Calculated properties

When gallium arsenide (P4_2/mnm) is calculated with r2SCAN + spin-orbit coupling (remark: The undoped crystal's own electrons and holes change the coefficient by 10 μV/K or more up to 10¹⁸ per cm³ at 900 K, and the second set's often at heavier doping and lower temperature too. Those values hang on the gap, and on giving electrons and holes the same relaxation time. r2SCAN usually makes a gap too narrow. HSE06 gives these bands a gap of 1.24 eV), the undoped Seebeck coefficient at 600 K is -399 uV/K and the undoped Seebeck coefficient at 900 K is -293 uV/K. When BaYSe2F (P4/mmm) is calculated with r2SCAN + spin-orbit coupling, the undoped Seebeck coefficient at 900 K is -292 uV/K. We ran r2SCAN + spin-orbit coupling on the yttrium copper oxide Y3CuO6 (P-1) (remark: The undoped crystal's own electrons and holes change the coefficient by 10 μV/K or more up to 10¹⁸ per cm³ at 900 K, and the second set's often at heavier doping and lower temperature too. Those values hang on the gap, and on giving electrons and holes the same relaxation time. r2SCAN usually makes a gap too narrow. HSE06 gives these bands a gap of 2.26 eV) and found that its undoped Seebeck coefficient at 600 K is 188 uV/K and its undoped Seebeck coefficient at 900 K is 105 uV/K. When ordered Hg0.25Cd0.75Se (P-43m) is calculated with HSE06 + spin-orbit coupling, the undoped Seebeck coefficient at 600 K is -595 uV/K and the undoped Seebeck coefficient at 900 K is -390 uV/K.